compound  symmetry  case  theory  remark  result
TiCoPd2  P4/mmm, no. 123  double counting: fixed, bands: r2scan, kelvin: 600  r²SCAN+DMFT at 600 K with a fixed double counting, paramagnetic  -  DMFT-calculated electronic gap of the paramagnet 0.0 eV; largest long-lived local moment along one axis in paramagnetic DMFT 0.47 μB
Y3Sc3CoIn2  P-62m  -  r2SCAN  -  atomic volume 25 A^3/atom
Ba2SrThTe7  Imm2, no. 44  -  HSE06  -  ΔEf -1.5 eV per atom
BaB2Se4  Cccm  B on Se's site, site 8l at 0.25 0.89 0  r²SCAN+rVV10 with HSE06 band edges  further charges may be stable  (+1/0) thermodynamic transition level above the valence band edge 1.66 eV; (+1/0) thermodynamic transition level below the conduction band edge 0.88 eV; (0/-3) thermodynamic transition level above the valence band edge 2.50 eV; (0/-3) thermodynamic transition level below the conduction band edge 0.04 eV
ZnSb2O6  P-31m, no. 162  121Sb Mössbauer spectroscopy  r2SCAN  -  δIS (Sb, rel. to InSb) 7.94 mm/s; quadrupolar coupling constant at the Sb nucleus -2.75 mm/s; principal EFG component Vzz at the Sb site 6.28 ×10²¹ V/m²; asymmetry parameter η of the Sb EFG tensor 0.00
Sr3B6O11F2  P21  O vacancy, site 2a at 0.31 0.02 0.69  r²SCAN with HSE06 band edges  further charges may be stable  ZPL position for hole capture by a center of charge +1 3.93 eV; lattice relaxation energy for hole capture by the +1 charge state 2.49 eV; ⟨ħω⟩ (h⁺ capture, initial q = +1) 94 meV; lower limit on the Huang–Rhys factor for hole capture by a center of charge +1 26.5; classical barrier ΔEb for non-radiative hole capture in the +1 charge state 0.21 eV; PL peak position for radiative hole capture by the +1 charge state 1.44 eV
ScZrIn3  P21/c  -  r2SCAN  -  intraband plasma frequency 1.95 eV; r.m.s. Fermi speed 2.37 ×10⁵ m/s; interconnect figure of merit ρλ 33.9 ×10⁻¹⁶ Ω m²; ωp,min 1.77 eV; maximum Drude plasma frequency 2.13 eV; resistivity × MFP along the best axis 28.8 ×10⁻¹⁶ Ω m²
ordered K0.5Li2.5Bi  P3m1, no. 156  -  SG4  -  lowest optical-branch frequency at the BZ center (negative for an imaginary mode) 30.27 cm^-1
ordered LiIn0.125Ga0.875Te2  P-4, no. 81  -  r²SCAN+rVV10  -  bulk modulus B 31 GPa
Nd4CuTe3  Pm-3m, no. 221  -  HSE06  4f levels left out  calculated band-gap energy 0.0 eV
GaRh3  I4/mmm, no. 139  -  r2SCAN  -  resistivity ρ at 300 K 29 μΩ·cm
La5PdTe4  I4/mmm, no. 139  -  r²SCAN+rVV10  -  number of 5s electrons per tellurium atom in filled states 1.6; band center ε_5s − EF of occupied Te states -12.14 eV; number of 5p electrons per tellurium atom in filled states 4.4; band center ε_5p − EF of occupied Te states -3.88 eV
Rb4Zr6CCl18  C2/m, no. 12  (010) surface plane, Cl termination above 2 Cl, from the bulk band edges  HSE06  -  surface ionization potential 5.0 eV
ordered Mg0.4Cd0.6Se  I-4m2, no. 119  point defect Cd_i  r²SCAN+rVV10 with HSE06 band edges  further charges may be stable  (+2/+1) thermodynamic transition level below the conduction band edge 0.17 eV; (+1/0) thermodynamic transition level above the valence band edge 2.22 eV; (+1/0) thermodynamic transition level below the conduction band edge 0.04 eV
DyOsB2  Pnma, no. 62  -  r2SCAN  -  absorption cross section per unit volume of a small sphere in water from 400 to 700 nm 12 μm²/μm³; absorption cross section per unit volume of a small sphere in water from 700 to 1350 nm 4.6 μm²/μm³
Cs2RbCdF5  Immm, no. 71  -  r2SCAN  -  ΔE_hull 45 meV atom⁻¹; cohesion energy 3.60 eV per atom; density ρ 4.68 g/cm3
Ca4Pt4AlCd  Pmmm, no. 47  -  r2SCAN  doubtful  electronic density of states near the Fermi level (within about 0.2 eV) 0.340 states/eV per atom
Ag4ZrS4  I-42m, no. 121  -  HSE06  -  calculated band-gap energy 2.2 eV
ZrMo2O8  P-3m1, no. 164  -  HSE06  -  calculated lowest direct band-gap energy E_dir 4.577 eV
BaAgScS3  P21/m, no. 11  electron transport  r²SCAN with spin–orbit coupling  The undoped crystal's own electrons and holes change the coefficient by 10 μV/K or more up to 10¹⁸ per cm³ at 900 K, and the second set's often at heavier doping and lower temperature too. Those values hang on the gap, and on giving electrons and holes the same relaxation time. r2SCAN usually makes a gap too narrow. HSE06 gives these bands a gap of 1.66 eV  thermoelectric power (TEP) at 900 K with doping of 1e+18 per cubic centimetre -571 μV/K; thermoelectric power (TEP) at 900 K with doping of 1e+19 per cubic centimetre -397 μV/K; thermoelectric power (TEP) at 900 K with doping of 1e+20 per cubic centimetre -206 μV/K; thermoelectric power (TEP) at 900 K with doping of 1e+21 per cubic centimetre -59 μV/K
Rb2CdPu3O12  P-1, no. 2  -  r²SCAN+U  -  number of 5f electrons per plutonium atom in filled states 4.8; barycentre of the filled part of the Pu 5f band referenced to the valence band edge Ev -2.19 eV; number of 2p electrons per oxygen atom in filled states 4.5; barycentre of the filled part of the O 2p band referenced to the valence band edge Ev -2.67 eV
NbIr(110) (P4/mmm) on top of LaRh2(111) (Fd-3m)  -  -  r²SCAN+rVV10  -  work of separation per unit area 3.47 J/m2; shortest interfacial contact distance 2.44 angstrom; ΔΦ (NbIr relative to LaRh2) 1.46 eV
Ba2Zn2Ga3  C2/m, no. 12  -  r2SCAN  -  Ba 5d partial density of states at the Fermi level per eV per Ba atom 0.84; Zn 3d partial density of states at the Fermi level per eV per Zn atom 0.011; Ga 4s partial density of states at the Fermi level per eV per Ga atom 0.029; Ga 4p partial density of states at the Fermi level per eV per Ga atom 0.48
Ga in place of Si at the interface of NiSi2(001) on Si(001)  -  1.69×10¹⁴ per cm²  HSE06  the reference site may not be converged; an idealized interface; the same calculation in r2SCAN failed its lab check  segregation energy from bulk Si -1.15 eV; energy of segregation to the interface from within NiSi2 0.19 eV; site energy inside NiSi2 with respect to that inside Si -1.33 eV